First-principles data

hexagonal BeHf3 (P63/mmc) / PET-OMAD-S (machine-learned potential) / K_0 99 GPa
cubic RhLi2Ge (F-43m) / GGA-PBE / average volume per atom 13.2 Å³/atom
Ti5Zn4B10 (P3m1) / GGA-PBE / net magnetic moment μ 0.00 Bohr magnetons per atom
Sn3Si5 (P-4m2) / GGA-PBEsol / density ρ 4.117 g/cm^3 / average nearest-neighbor distance 2.514 angstrom / lattice parameter along the a axis 4.132 angstrom / unit cell dimension c 11.73 angstrom / Sn-site bond length averaged over the 4 nearest neighbours 2.574 angstrom
Co3GaGe2 (P6/mmm) / r²SCAN / net magnetic moment μ 0.00 Bohr magnetons per atom
TiNiSi (F-43m), at 15 GPa / PET-OMat-S (machine-learned potential) / Tr(κ_L)/3 at 300 K 45.77 W/m·K / mean κ_lat of the monoisotopic crystal at T = 300 K 51.41 W/m·K
HfSi2CGe2 (P3m1) / GGA-PBE (remark: doubtful: the cells may differ in a second way, such as a distortion that only some of them made, so their differences needn't come from the stated change) / average volume per atom 16.8 Å³/atom
LiAlC (Pnma) / HSE / average volume per atom 9.9 Å³/atom
tetragonal IrLaGe3 (I4mm), In substituting for Ge (In_Ge) (5-fold site), 1 in 15 / r2SCAN+SOC / electronic DOS in a window of about ±0.4 eV centered on the Fermi energy 0.304 states/eV per atom
tetragonal BeFe4B (I422) / r²SCAN / density ρ 6.96 g/cm^3 / E_hull (compound itself excluded from the hull) 6 meV atom⁻¹ / cohesive energy per atom 4.95 eV atom⁻¹ / Fermi-level density of states 0.45 per eV per atom
orthorhombic Zn2HgS2Se (Imm2) / GGA-PBEsol / K_0 68 GPa
cubic TlHgTi6N2 (Fm-3m) / r²SCAN / density ρ 8.19 g/cm^3 / E_hull (compound itself excluded from the hull) 12 meV atom⁻¹ / cohesive energy per atom 4.94 eV atom⁻¹ / Fermi-level density of states 0.44 per eV per atom